lanthanum silver silicide (LaAg4Si2) (Cmmm, #65) by r2SCAN -> magnetic moment per formula unit 0.00 μB
titanium vanadium fluoride (TiVF6) (P312, #149) by r2SCAN+U -> magnetic moment per formula unit 3.00 μB
V-Co-Pt-Pd compound VCoPtPd (I-4m2, #119) by vdW-DF-cx (remark: doubtful) -> magnetic moment per formula unit 0.46 μB
scandium niobium vanadium oxide (Sc2NbVO7) (Cm, #8) by PBEsol+SOC (remark: another spin order may be lower) -> magnetic moment per formula unit 2.00 μB
Bi7SnSi5O20(AsO4) (P1, #1) by HSE06 -> magnetic moment per formula unit 0.00 μB
Ti-Ta-Ir compound TiTa2Ir5 (P4/mmm, #123) by PBE -> magnetic moment per formula unit 0.00 μB
strontium cobalt oxide (Sr3CoO5) (I4/mcm, #140) by r2SCAN+U -> magnetic moment per formula unit 0.00 μB
niobium telluride (Nb5Te) (Cmmm, #65) by r2SCAN -> magnetic moment per formula unit 0.00 μB
lithium cobalt silicide (LiCo3Si2) (P-3m1, #164) by r2SCAN -> magnetic moment per formula unit 0.00 μB
RbZn4AsP2 (P4/mmm, #123) by r2SCAN+rVV10 -> magnetic moment per formula unit 0.00 μB
UCuPO (P4/nmm, #129) by r2SCAN -> magnetic moment per formula unit 0.00 μB
thallium bismuth disulfide (R-3m, #166) by optB86b-vdW -> magnetic moment per formula unit 0.00 μB
C6H2Cl4InN2S4 (Cmcm, #63) by r2SCAN+rVV10 -> magnetic moment per formula unit 0.00 μB
niobium vanadium ruthenium boride (Nb2VRu5B2) (P4/mbm, #127) by r2SCAN -> magnetic moment per formula unit 0.00 μB
cubic PbZrO3 (Pm-3m) by r2SCAN -> magnetic moment per formula unit 0.00 μB
RhGa6 (C2/c) by r2SCAN -> magnetic moment per formula unit 0.00 μB
Mn-Co-Sn compound Mn2CoSn3 (Cmmm, #65) by HSEsol -> magnetic moment per formula unit 9.21 μB
calcium copper oxide (CaCu2O4) (I4_1/a, #88) by HSE06 -> magnetic moment per formula unit 0.00 μB
Ba3ThPo2O9 (P-3m1, #164) by HSE06 -> magnetic moment per formula unit 0.00 μB
lead sulphide (P4/ncc, #130) by r2SCAN+rVV10 -> magnetic moment per formula unit 0.00 μB
caustic soda (Pnma, #62) by PBE -> magnetic moment per formula unit 0.00 μB
tantalum niobium telluride (Ta5Nb2Te) (Pmmm, #47) by r2SCAN -> magnetic moment per formula unit 0.00 μB
lanthanum thorium titanium oxide (La2ThTiO7) (Cmcm, #63) by HSE06 -> magnetic moment per formula unit 0.00 μB
Ho6As5Br (C2/m) by r2SCAN (remark: 4f moments left out) -> magnetic moment per formula unit 0.00 μB
Cu2SiSe3 (P21/c) by r2SCAN+rVV10 -> magnetic moment per formula unit 0.00 μB
rubidium tellurite (C2/m, #12) by r2SCAN+rVV10 -> magnetic moment per formula unit 0.00 μB
manganese cobalt selenide (MnCo2Se6) (C2/m, #12) by MS-B86bl (remark: other calculations of this phase find no net moment) -> magnetic moment per formula unit 2.74 μB
KTeO2F (P2_1/m, #11) by r2SCAN -> magnetic moment per formula unit 0.00 μB
epsilon-Cu3Sn (Cmcm, #63) by r2SCAN -> magnetic moment per formula unit 0.00 μB
Rb-Na-Al-Bi compound Rb2NaAlBi2 (Ibam, #72) by r2SCAN+rVV10 -> magnetic moment per formula unit 0.00 μB
magnesium manganese copper arsenide (MgMnCu2As2) (P4mm, #99) by r2SCAN -> magnetic moment per formula unit 0.00 μB
V5Si2B (I4/mcm, #140) by r2SCAN (remark: the magnetic order is undecided) -> magnetic moment per formula unit 0.00 μB